DFT results

[r2SCAN+rVV10] Na3BiSe3 (P213): orientation-averaged dn/dp = 96.63 10⁻³ per GPa, max. stress optical coefficient (SOC) = 49.28 per TPa, max. AOFM for longitudinal acoustic waves = 328.22 10⁻¹⁵ s³/kg, maximum Brillouin figure of merit n⁷p²/(ρv) = 4193 10⁻⁹ m² s/kg